compound & space group & functional & remark & result \\
\hline
Al4 As3 P1 & P-43m, No. 215 & DFT-PBEsol & - & unit cell volume 178.0 Å³; number of formula units Z 1 \\
Au2 Se4 Sr1 Zr1 & Imm2, No. 44 & DFT-PBE & - & volume of the unit cell (16 atoms) 448.9 Å³ \\
Al5 Co2 Ru3 & P2/m, No. 10 & DFT (r2SCAN) & - & unit cell volume (Z = 1) 125.5 Å³ \\
ordered Zn0.25Cd0.75S0.25Te0.75 & P3m1, No. 156 & DFT (LDA) & - & unit cell volume 237.6 Å³; number of atoms in the cell 8; volume per atom 29.70 Å³ \\
ZrCuGeAs & P4/nmm & DFT (r2SCAN) & - & unit cell volume (Z = 2) 133.2 Å³ \\
Ga1 La2 Ni2 & C2/c, No. 15 & DFT (r2SCAN) & - & unit-cell volume 408.9 Å³; number of formula units Z 4 \\
Ni1 Zn3 & I4/mmm, No. 139 & hybrid DFT (HSE06) & - & volume of the unit cell 104.1 Å³; number of formula units Z 2 \\
BaRh2SiS6 & P1 & DFT (r2SCAN) & - & volume of the conventional unit cell (Z = 4) 877.2 Å³ \\
K3 O6 Sc2 Tm1 & C2/m, No. 12 & DFT (r2SCAN) & - & volume of the unit cell (Z = 2) 341.0 Å³ \\
2H-silver & - & BLYP & - & unit-cell volume 38.48 Å³; number of atoms in the cell 2 \\
Ge1 Ir1 Si1 & Pmn21, No. 31 & DFT (r2SCAN) & - & volume of the conventional unit cell (Z = 2) 98.08 Å³ \\
RbWO3 & P63/mmc & r2SCAN+rVV10 & - & cell volume V (20 atoms) 277.4 Å³ \\
silicon carbide (SiC) & P-6m2, No. 187 & PET-OMAD-S (machine-learned potential) & - & volume of the unit cell 85.05 Å³; number of atoms in the cell 8; volume per atom 10.63 Å³ \\
C3Si11 & R3m & DFT-PBEsol & - & cell volume V (hexagonal axes, Z = 3) 639.7 Å³ \\
Be4 N4 Th1 & Cmmm, No. 65 & DFT (r2SCAN) & - & unit-cell volume 173.2 Å³; number of atoms in the cell 18 \\
ordered In0.5Ga0.5As & P3m1, No. 156 & OFR2 & - & conventional cell volume (12 atoms) 303.0 Å³ \\
Al3 Co2 Pd1 & P-3m1, No. 164 & DFT (LDA) & doubtful & volume of the unit cell 71.53 Å³; number of atoms in the cell 6; volume per atom 11.92 Å³ \\
Ir1 La1 Zn1 & P-62m, No. 189 & DFT (r2SCAN) & - & unit cell volume (9 atoms) 187.6 Å³; volume per atom 20.84 Å³ \\
ordered WReS0.5Se3.5 & Pm, No. 6 & r2SCAN+D3(BJ) & - & unit cell volume 240.8 Å³; number of atoms in the cell 12 \\
Cr1 Mo1 Nb6 & I4/mmm, No. 139 & DFT (r2SCAN) & - & volume of the unit cell 272.3 Å³; number of atoms in the cell 16 \\
tantalum dioxide (TaO2) & I41/a, No. 88 & SevenNet-0 (machine-learned potential) & - & cell volume 572.1 Å³; number of formula units Z 16; volume per atom 11.92 Å³ \\
Bi1 Rb1 S1 Te1 & R3m, No. 160 & DFT (r2SCAN) & - & volume of the conventional unit cell (hexagonal axes) 404.8 Å³; number of formula units Z 3 \\
Nb3IrB4 & Pmmm & DFT (r2SCAN) & - & cell volume V 87.68 Å³; number of atoms in the cell 8; volume per atom 10.96 Å³ \\
Au3 K2 & Immm, No. 71 & DFT (r2SCAN) & - & volume of the unit cell 269.8 Å³; number of formula units Z 2 \\